[r2SCAN] Ga₂Pd₆As in P6̄2m: mean Bader basin volume (Pd) = 16.3 Å³, mean Bader basin volume (Ga) = 12.0 Å³, mean Bader basin volume (As) = 13.5 Å³
[r2SCAN] NiZnAs in P4/nmm, neutral Ni interstitial, 24-atom cell: density of states within about 0.4 eV of the Fermi level = 0.443 states/eV per atom
[HSE06+SOC] interface of In₀.₁₈₇₅Ga₀.₈₁₂₅As with In₀.₅Al₀.₅P, (001) orientation, at the in-plane lattice constant of GaAs: electron barrier from the first layer into the second = 0.324 eV, hole barrier from the first layer into the second = 0.841 eV, theoretical first layer's gap = 1.035 eV, theoretical second layer's gap = 2.199 eV
[r2SCAN] Al₃Sc₂ in Fdd2: plasma frequency = 3.18 eV, rms Fermi velocity = 3.24 ×10⁵ m/s, resistivity times mean free path = 16.5 ×10⁻¹⁶ Ω m², lowest plasma frequency = 2.63 eV, highest plasma frequency = 3.47 eV, resistivity times mean free path along best axis = 14.3 ×10⁻¹⁶ Ω m²
[r2SCAN] Al₄HfC₄ in P3̄m1, (011̄1) face, C termination above Al: work function = 4.8 eV
[r2SCAN] AuRhLa in P2₁/c: states at Fermi level with spin-orbit coupling = 0.41 per eV per atom
[r2SCAN] Al₂Cu₃Pd₃ in Pmmm: width of hyperbolic range = 0.00 eV, mean interband ε2 from 800 to 2500 nm = 45
[r2SCAN] RhNbTa₆ in Amm2: reflectance (450 nm) = 56 %, reflectance (550 nm) = 61 %, reflectance (633 nm) = 63 %, reflectance (650 nm) = 64 %
[r2SCAN] AlCo₂Er₂ in Immm: net moment without 4f moments = 0.00 μB per formula unit
[GFN1-xTB (tight binding)] Ge₁₁C₅ in P3m1: lowest optical phonon at the zone centre (negative if imaginary) = -557.2 cm⁻¹
[r2SCAN] Zn₃Ni₂La₄ in P2/m: electrons per atom (filled shells, Zn 3d) = 9.9, band centre from the Fermi level (filled shells, Zn 3d) = -7.18 eV
[r2SCAN] Ga₂InN₃ in Cmc2₁, at a temperature of 600 K: frequency below which heat is carried in 100 nm grains (50%) = 123 cm-1, frequency below which heat is carried in 100 nm grains (90%) = 229 cm-1
[r2SCAN] RhCrAs₂ in Pmn2₁: log moment slope with log volume = 1.08, hydrostatic bulk modulus = 130 GPa
[HSE06] BiCaO₃ in R3: theoretical least direct gap = 3.02 eV, theoretical band gap with spin-orbit coupling = 2.81 eV, theoretical least direct gap with spin-orbit coupling = 3.01 eV
[r2SCAN+U+rVV10 shifted to the HSE06 gap] CoCaCs₂Cl₆ in Fm3̄m: onset of direct absorption at 10 per μm = 5.38 eV, direct absorption at 589 nm = 0.00 per μm, efficiency of an ideal solar cell 0.5 μm thick by direct absorption = 0.0 %
[r2SCAN with HSE06 band edges] Mg4ZrN4 in P-1, Li on Mg's site, site 2i at 0.24 1.0 0.08 (remark: further charges may be stable): unpaired electrons (charge 0) = 1, unpaired electrons (charge -1) = 0.00
[r2SCAN] Ni₈Fe₂As in C2/m: nearest neighbours (Fe–Ni) = 2.42 Å, nearest neighbours (Ni–Ni) = 2.45 Å, nearest neighbours (Ni–As) = 2.47 Å
[r2SCAN+rVV10] La₂AsS in P4/mmm: quadrupole coupling size (S) = 1.20 MHz, highest NQR line (S) = 0.600 MHz
[r2SCAN] VTi₂Mg₃N₆ in P1̄: elastic constant (C45) = 0.6 GPa, elastic constant (C46) = -1.4 GPa, elastic constant (C56) = 13.6 GPa
[r2SCAN with HSE06 band edges] Ca₄CN₄ in Pnma, native calcium interstitial (Caᵢ), at the allowed chemical potentials that minimize its formation energy (remark: further charges may be stable): formation energy with Fermi level at valence band top (charge +1) = 1.77 eV, formation energy with Fermi level at valence band top (charge 0) = 3.26 eV
[r2SCAN+U] Zn2Al3CrO8 in R-3m: rms displacement at 298 K (O, c) = 0.062 Å, rms displacement at 298 K (O, perpendicular to c) = 0.062 Å
[r2SCAN] Ga₂AgLiSe₄ in I4̄: elastic constant (C16) = -0.9 GPa
[r2SCAN] Mg₂SrO₃ in P3̄m1: formation energy = -2.8 eV/atom
[HSE06] MoNiO₃ in R3̄, biaxially strained by +2% in the (0001) plane, cell otherwise fixed (remark: doubtful: the cells may be in different spin or electronic states, so their differences needn't come from the stated change): largest spin moment on one atom = 1.625 μB
[r2SCAN] Cu₂Th in P6/mmm: mean on site force constant (Th) = 89 N/m, mean on site force constant (Cu) = 79 N/m
[PBEsol, with HSE06's band energies] AlAs: acoustic phonons' share of the electrons' resistance, to the nearest 5% = 15 %, momentum relaxation time of electrons = 93 fs, electron mobility from full matrix elements, along the best axis = 500 cm²/(V s), size of the Seebeck coefficient with 10¹⁸ electrons per cm³, by that model = 390 μV/K, electrons' density-of-states mass on HSE06's bands = 0.74 mₑ, weighted electron mobility, the mobility times the density-of-states mass to the power 3/2 = 320 cm²/(V s)
[r2SCAN] Np₂Ce₂N₇ in Fd3̄m: energy above hull = 11 meV/atom, cohesive energy = 5.96 eV/atom, density = 9.21 g/cm³, formation energy with spin-orbit coupling = -1.455 eV/atom
[r2SCAN] TaBiO₄ in Pnc2: elastic constant (C11) = 184 GPa, elastic constant (C12) = 117 GPa, elastic constant (C13) = 46.9 GPa, elastic constant (C22) = 204 GPa, elastic constant (C23) = 90.5 GPa, elastic constant (C33) = 143 GPa
[LDA] Sc₃Ca₂Se₆ in C2/m: formation energy = -1.9 eV/atom
[PBEsol] Cu₂NiLa in R3m: lowest optical phonon at the zone centre (negative if imaginary) = 68.35 cm⁻¹
[r2SCAN+SOC] HgZn3S4 in Pmn21: undoped conductivity over relaxation time (900 K) = 0.00010 ×10¹⁸ per Ω m s
[vdW-DF-cx] FeCoS2 in P-4m2: theoretical band gap = 0.0 eV